First-principles data

1. UTa3O10 in Fddd: r²SCAN+U magnitude of the U spin magnetic moment with spin-orbit coupling 0.73 μ_B, net spin moment μS from a spin-orbit calculation 0.94 μB per formula unit
2. MnRuPt6 in C2/m: DFT-r2SCAN magnitude of the Mn spin magnetic moment with spin-orbit coupling 4.01 μ_B, magnitude of the Ru spin magnetic moment with spin-orbit coupling 1.50 μ_B
3. Cm2PN4 in Pnma: DFT-r2SCAN Cm spin moment magnitude (with SOC) 6.08 μ_B, magnitude of the N spin magnetic moment with spin-orbit coupling 0.13 μ_B, net spin moment μS from a spin-orbit calculation 12.66 μB per formula unit
4. Li2NpCl6 in P42/mnm: DFT-r2SCAN magnitude of the Np spin magnetic moment with spin-orbit coupling 2.73 μ_B
5. RbSrNpBr6 in P-31c: r²SCAN+U magnitude of the Np spin magnetic moment with spin-orbit coupling 3.65 μ_B, net spin moment μS from a spin-orbit calculation 3.88 μB per formula unit
6. Rb2Ag2PaSe4 in C2/m: r²SCAN+rVV10 magnitude of the Pa spin magnetic moment with spin-orbit coupling 0.91 μ_B
7. Ba2Bi2CuMgF14 in C2/c: r²SCAN+U magnitude of the Cu spin magnetic moment with spin-orbit coupling 0.80 μ_B, net spin moment μS from a spin-orbit calculation 1.00 μB per formula unit
8. VZnSn4 in P4/mcc: DFT-r2SCAN magnitude of the V spin magnetic moment with spin-orbit coupling 1.65 μ_B
9. RbSn2VBr8 in P-1: r²SCAN+U+rVV10 magnitude of the V spin magnetic moment with spin-orbit coupling 1.88 μ_B, net spin moment μS from a spin-orbit calculation 2.00 μB per formula unit
10. YbRuIrSi2 in I-4m2: DFT-r2SCAN magnitude of the Yb spin magnetic moment with spin-orbit coupling 0.21 μ_B, net spin moment μS from a spin-orbit calculation 0.21 μB per formula unit
11. RaAuAmSe3 in Cmcm: r²SCAN+rVV10 magnitude of the Am spin magnetic moment with spin-orbit coupling 5.81 μ_B, net spin moment μS from a spin-orbit calculation 5.86 μB per formula unit
12. Co4Ni15Pt in P4/mmm: DFT-r2SCAN magnitude of the Co spin magnetic moment with spin-orbit coupling 2.04 μ_B, magnitude of the Pt spin magnetic moment with spin-orbit coupling 0.29 μ_B, net spin moment μS from a spin-orbit calculation 18.72 μB per formula unit
13. Mn2IrGa in P4/mmm: DFT-r2SCAN magnitude of the Mn spin magnetic moment with spin-orbit coupling 3.65 μ_B
14. VIrPtZn in P4mm: DFT-r2SCAN magnitude of the V spin magnetic moment with spin-orbit coupling 1.01 μ_B
15. CoRh2Ir in Cm: DFT-r2SCAN magnitude of the Co spin magnetic moment with spin-orbit coupling 2.07 μ_B
16. InCrTeO6 in P-31c: r²SCAN+U magnitude of the Cr spin magnetic moment with spin-orbit coupling 2.41 μ_B
17. PbMnNpO5 in P-1: r²SCAN+U magnitude of the Mn spin magnetic moment with spin-orbit coupling 3.98 μ_B, magnitude of the Np spin magnetic moment with spin-orbit coupling 1.10 μ_B, net spin moment μS from a spin-orbit calculation 5.94 μB per formula unit
18. KAgPuBr5 in C2/c: r²SCAN+rVV10 magnitude of the Pu spin magnetic moment with spin-orbit coupling 4.64 μ_B, net spin moment μS from a spin-orbit calculation 4.86 μB per formula unit
19. Np2O2Te in I4/mmm: DFT-r2SCAN magnitude of the Np spin magnetic moment with spin-orbit coupling 3.16 μ_B
20. ordered K0.5Na1.5PaSe3 in C2/m: r²SCAN+rVV10 magnitude of the Pa spin magnetic moment with spin-orbit coupling 0.86 μ_B
21. ThUO4 in R-3m: r²SCAN+U magnitude of the U spin magnetic moment with spin-orbit coupling 1.62 μ_B, net spin moment μS from a spin-orbit calculation 1.89 μB per formula unit
22. Sr3NiIrO6 in R-3c: r²SCAN+U magnitude of the Ni spin magnetic moment with spin-orbit coupling 1.66 μ_B
23. K3AgPu2O9 in P-3m1: r²SCAN+U magnitude of the Pu spin magnetic moment with spin-orbit coupling 1.30 μ_B
24. Sr3Mn2PuO9 in C2/m: r²SCAN+U magnitude of the Mn spin magnetic moment with spin-orbit coupling 2.96 μ_B, magnitude of the Pu spin magnetic moment with spin-orbit coupling 2.58 μ_B
25. K3Ce3PuSe8 in R-3m: r²SCAN+rVV10 magnitude of the Ce spin magnetic moment with spin-orbit coupling 0.84 μ_B, magnitude of the Pu spin magnetic moment with spin-orbit coupling 4.35 μ_B, net spin moment μS from a spin-orbit calculation 6.83 μB per formula unit
26. MnSbSe2I in C2/m: r²SCAN+rVV10 magnitude of the Mn spin magnetic moment with spin-orbit coupling 4.39 μ_B
27. LaAmBr4 in C2/c: r²SCAN+rVV10 magnitude of the Am spin magnetic moment with spin-orbit coupling 6.51 μ_B
28. CrPaGe2O8 in I-4m2: r²SCAN+U magnitude of the Cr spin magnetic moment with spin-orbit coupling 2.57 μ_B
29. CuPtO2 in Pmna: DFT-r2SCAN magnitude of the Cu spin magnetic moment with spin-orbit coupling 0.58 μ_B
30. CoPd2Pt6 in P-6m2: DFT-r2SCAN magnitude of the Co spin magnetic moment with spin-orbit coupling 2.28 μ_B, magnitude of the Pd spin magnetic moment with spin-orbit coupling 0.26 μ_B
31. RbNpVO6 in C2: DFT-r2SCAN magnitude of the Np spin magnetic moment with spin-orbit coupling 0.75 μ_B, net spin moment μS from a spin-orbit calculation 0.93 μB per formula unit
32. Ce2NpO6 in P-3m1: r²SCAN+U magnitude of the Np spin magnetic moment with spin-orbit coupling 2.51 μ_B, net spin moment μS from a spin-orbit calculation 2.86 μB per formula unit